Mg3IrO5 (space group C2/m); r2SCAN; formation enthalpy -2.17 eV per atom